compound, theory, remark, result
V(110) on TiO2-ended BaTiO3(001) (cubic perovskite structure), r2SCAN+rVV10, this method failed a lab check: a work of adhesion's change between two substrates, work of separation 3.32 J/m2; adhesion energy W_ad (capped at twice the metal's surface energy) 3.32 J/m2; equilibrium wetting angle θ_eq 82.3 deg
fcc Au(111)/cubic MgPd(111), r2SCAN+rVV10, -, work of separation 2.57 J/m2; shortest interatomic distance across the interface 2.64 angstrom; Φ(Au) − Φ(MgPd) 0.811 eV